{"compound": "P6_3/mmc PdTe(0001) on a Pnnm CuSe2(010) substrate", "method": "r²SCAN+rVV10", "work of separation [J/m²]": 0.66, "shortest distance across [Å]": 2.50, "contact potential [eV]": -0.33}
{"compound": "monoclinic K2FeGe3Se8", "space_group": "#4", "method": "B3LYP", "remark": "it relaxed far from the starting structure", "energy of formation [eV/atom]": -0.70}